DFT results

r²SCAN gives Sr2CuO2Br (R-3m) a Sr-projected ⟨ωph⟩ of 130 1/cm, a Cu-projected ⟨ωph⟩ of 171 1/cm, an O-projected ⟨ωph⟩ of 395 1/cm and a Br-projected ⟨ωph⟩ of 95 1/cm.
r²SCAN gives SrGa2P2 (R-3m) a Sr-projected ⟨ωph⟩ of 121 1/cm, a Ga-projected ⟨ωph⟩ of 161 1/cm and a P-projected ⟨ωph⟩ of 269 1/cm.
r²SCAN predicts that Sr2MgWO6 (I4/m) has a Sr-projected ⟨ωph⟩ of 126 1/cm, a Mg-projected ⟨ωph⟩ of 347 1/cm, a W-projected ⟨ωph⟩ of 198 1/cm and an O-projected ⟨ωph⟩ of 425 1/cm.
r²SCAN predicts that LiSr2Fe2N3 (C2/c) has a Li-projected ⟨ωph⟩ of 397 1/cm, a Sr-projected ⟨ωph⟩ of 133 1/cm, a Fe-projected ⟨ωph⟩ of 245 1/cm and a N-projected ⟨ωph⟩ of 440 1/cm.
r²SCAN gives Rb4K3Au3O2 (Immm) a Rb-projected ⟨ωph⟩ of 66 1/cm, a K-projected ⟨ωph⟩ of 100 1/cm, an Au-projected ⟨ωph⟩ of 33 1/cm and an O-projected ⟨ωph⟩ of 246 1/cm.
r²SCAN gives Ca2TiO4 (Fddd) a Ca-projected ⟨ωph⟩ of 216 1/cm, a Ti-projected ⟨ωph⟩ of 384 1/cm and an O-projected ⟨ωph⟩ of 404 1/cm.
r²SCAN gives Ti6O (P-31c) a Ti-projected ⟨ωph⟩ of 224 1/cm and an O-projected ⟨ωph⟩ of 455 1/cm.
r2SCAN+U predicts that MgMnGe2O6 (C2/c) has a Mg-projected ⟨ωph⟩ of 302 1/cm, a Mn-projected ⟨ωph⟩ of 200 1/cm, a Ge-projected ⟨ωph⟩ of 295 1/cm and an O-projected ⟨ωph⟩ of 472 1/cm.
r²SCAN predicts that Ba3In(BO3)3 (R-3) has a Ba-projected ⟨ωph⟩ of 107 1/cm, an In-projected ⟨ωph⟩ of 170 1/cm, a B-projected ⟨ωph⟩ of 886 1/cm and an O-projected ⟨ωph⟩ of 454 1/cm.
r²SCAN predicts that BaZnCr2O8 (R-3) has a Ba-projected ⟨ωph⟩ of 81 1/cm, a Zn-projected ⟨ωph⟩ of 160 1/cm, a Cr-projected ⟨ωph⟩ of 452 1/cm and an O-projected ⟨ωph⟩ of 440 1/cm.
r²SCAN gives AuV2S4 (Imm2) an average phonon wavenumber of 263 1/cm, a Debye temperature from the mean phonon frequency of 505 K, a widest gap in the phonon density of states of 19 1/cm, a vibrational zero-point energy of 48.9 meV/atom and a specific isochoric heat capacity cv at T = 298 K of 0.351 J/g·K.
r2SCAN+rVV10 predicts that MgCd2Te3 (Cc) has a Mg-projected ⟨ωph⟩ of 229 1/cm, a Cd-projected ⟨ωph⟩ of 94 1/cm and a Te-projected ⟨ωph⟩ of 103 1/cm.
r2SCAN+rVV10 predicts that Sn3Se2S2 (C2/m) has a Sn-projected ⟨ωph⟩ of 99 1/cm, a Se-projected ⟨ωph⟩ of 116 1/cm and a S-projected ⟨ωph⟩ of 221 1/cm.
r²SCAN gives Y5Pt2O12 (C2/m) an average phonon wavenumber of 343 1/cm, a Debye temperature from the mean phonon frequency of 657 K, a widest gap in the phonon density of states of 0 1/cm, a vibrational zero-point energy of 63.7 meV/atom and a specific isochoric heat capacity cv at T = 298 K of 0.361 J/g·K.
r2SCAN+U predicts that CoGeRuO6 (P-31c) has a Co-projected ⟨ωph⟩ of 191 1/cm, a Ge-projected ⟨ωph⟩ of 245 1/cm, a Ru-projected ⟨ωph⟩ of 261 1/cm and an O-projected ⟨ωph⟩ of 464 1/cm.
r²SCAN gives HfCuSn (P63mc) a Hf-projected ⟨ωph⟩ of 108 1/cm, a Cu-projected ⟨ωph⟩ of 142 1/cm and a Sn-projected ⟨ωph⟩ of 144 1/cm.
r²SCAN gives cherepanovite (RhAs) a Rh-projected ⟨ωph⟩ of 140 1/cm and an As-projected ⟨ωph⟩ of 183 1/cm.
r²SCAN predicts that NdB4 (P4/mbm) has a Nd-projected ⟨ωph⟩ of 137 1/cm and a B-projected ⟨ωph⟩ of 645 1/cm.
r²SCAN predicts that TaFeGe (Pnma) has a Ta-projected ⟨ωph⟩ of 124 1/cm, a Fe-projected ⟨ωph⟩ of 208 1/cm and a Ge-projected ⟨ωph⟩ of 224 1/cm.
r2SCAN+rVV10 predicts that In2HfSe3 (P21/m) has an In-projected ⟨ωph⟩ of 58 1/cm, a Hf-projected ⟨ωph⟩ of 103 1/cm and a Se-projected ⟨ωph⟩ of 138 1/cm.
r2SCAN+U predicts that La3VO5(OH)3 (P21/m) has a La-projected ⟨ωph⟩ of 138 1/cm, a V-projected ⟨ωph⟩ of 367 1/cm, an O-projected ⟨ωph⟩ of 376 1/cm and a H-projected ⟨ωph⟩ of 1577 1/cm.
r²SCAN gives LaNiSi (I41md) a La-projected ⟨ωph⟩ of 96 1/cm, a Ni-projected ⟨ωph⟩ of 145 1/cm and a Si-projected ⟨ωph⟩ of 250 1/cm.
r²SCAN predicts that MgHgZn2S4 (I-42m) has a Mg-projected ⟨ωph⟩ of 265 1/cm, a Hg-projected ⟨ωph⟩ of 60 1/cm, a Zn-projected ⟨ωph⟩ of 143 1/cm and a S-projected ⟨ωph⟩ of 257 1/cm.
r2SCAN+rVV10 gives MnZrSe4 (C2/m) a Mn-projected ⟨ωph⟩ of 193 1/cm, a Zr-projected ⟨ωph⟩ of 136 1/cm and a Se-projected ⟨ωph⟩ of 140 1/cm.
r²SCAN gives AgSeF6 (Fm-3m) an Ag-projected ⟨ωph⟩ of 124 1/cm, a Se-projected ⟨ωph⟩ of 279 1/cm and a F-projected ⟨ωph⟩ of 211 1/cm.
r²SCAN gives Li2MgSi (P-43m) a Li-projected ⟨ωph⟩ of 296 1/cm, a Mg-projected ⟨ωph⟩ of 227 1/cm and a Si-projected ⟨ωph⟩ of 221 1/cm.
r2SCAN+rVV10 predicts that CdI2-type SiS2 (P-3m1) has a Si-projected ⟨ωph⟩ of 338 1/cm and a S-projected ⟨ωph⟩ of 287 1/cm.
r2SCAN+rVV10 gives GeTeSe (Immm) a Ge-projected ⟨ωph⟩ of 180 1/cm, a Te-projected ⟨ωph⟩ of 95 1/cm and a Se-projected ⟨ωph⟩ of 124 1/cm.
r²SCAN gives Mg6CdZnO8 (P4/mmm) a Mg-projected ⟨ωph⟩ of 319 1/cm, a Cd-projected ⟨ωph⟩ of 175 1/cm, a Zn-projected ⟨ωph⟩ of 170 1/cm and an O-projected ⟨ωph⟩ of 408 1/cm.
r2SCAN+rVV10 gives PbTe2 (Pa-3) a Pb-projected ⟨ωph⟩ of 57 1/cm and a Te-projected ⟨ωph⟩ of 85 1/cm.
r²SCAN predicts that Ba2ZnWO6 (Fm-3m) has a Ba-projected ⟨ωph⟩ of 110 1/cm, a Zn-projected ⟨ωph⟩ of 153 1/cm, a W-projected ⟨ωph⟩ of 195 1/cm and an O-projected ⟨ωph⟩ of 403 1/cm.
r2SCAN+U gives Y5Co2O12 (P1) an Y-projected ⟨ωph⟩ of 194 1/cm, a Co-projected ⟨ωph⟩ of 343 1/cm and an O-projected ⟨ωph⟩ of 434 1/cm.